Calculated properties

Task: estimate the r2SCAN-L result for a neutral Ru monovacancy in Ru<sub>2</sub>CeP<sub>2</sub> in I4/mmm (25-atom cell).
Answer: electronic density of states near the Fermi level (within about 0.4 eV) 1.218 states/eV per atom

Q: What does r2SCAN give for MoSI in F-43m?
A: The ω<sub>max</sub> is 454 cm-1, the highest LO phonon frequency at Γ is 452 cm-1, the phonon band centre is 217 cm-1, the Debye temp. (from avg. phonon frequency) is 416 K, the widest phononic band gap is 57 cm-1 and the vibrational energy at 0 K is 40.3 meV per atom.

Task: estimate the r2SCAN result for Nb6AlSn in Pm-3.
Answer: density of states at the Fermi level 1.29 per eV per atom

Q: What does r2SCAN give for Ca3PtAl3Si2 in P-62m?
A: The Ca 3d partial density of states at the Fermi level per eV per Ca atom is 0.28, the Pt 5d partial density of states at the Fermi level per eV per Pt atom is 0.10, the Al 3p partial density of states at the Fermi level per eV per Al atom is 0.33 and the Si 3p partial density of states at the Fermi level per eV per Si atom is 0.37.

Task: estimate the SOGGA result for Cd<sub>3</sub>Sn<sub>2</sub>S<sub>3</sub>Se<sub>2</sub> in R3m.
Answer: m<sub>e</sub>* 0.63 m_0

Q: What does r2SCAN give for BaNiO3 in #62?
A: The formation energy from the elements is -1.96 eV per atom.

Task: estimate the r2SCAN result for Ru<sub>2</sub>VTa in P4/mmm.
Answer: absorption cross section per unit volume of a small sphere in water from 400 to 700 nm 7.3 μm²/μm³ and absorption cross section per unit volume of a small sphere in water from 700 to 1350 nm 3.5 μm²/μm³

Q: What does r2SCAN give for Zr<sub>2</sub>SrO<sub>5</sub> in Pna2<sub>1</sub>?
A: The formation energy from the elements is -3.45 eV per atom.

Experiment gives unstrained BeO (P63mc) a band gap of 10.4 eV.
Task: estimate the GLLB-SC result for BeO in P42/mnm (+1% uniaxial strain along [001], other dimensions held).
Answer: calculated electronic band gap 10.79 eV

Task: estimate the MACE-MPA-0 (machine-learned potential) result for In<sub>3</sub>BN<sub>2</sub>Sb<sub>2</sub> in Pm (remark: doubtful: it includes the strain energy of another functional's geometry).
Answer: formation energy from the elements 0.03 eV per atom

Q: What does PBEsol give for SnNiHf<sub>4</sub> in P4/mcc?
A: The formation energy from the elements is -0.32 eV per atom.

Q: What does HSE06 + spin-orbit coupling give for hole transport in CuKS in Pnma?
A: The thermopower S with 1e+18 carriers/cm³ at 900 K is 753 μV/K, the thermopower S with 1e+19 carriers/cm³ at 900 K is 554 μV/K, the thermopower S with 1e+20 carriers/cm³ at 900 K is 355 μV/K and the thermopower S with 1e+21 carriers/cm³ at 900 K is 151 μV/K.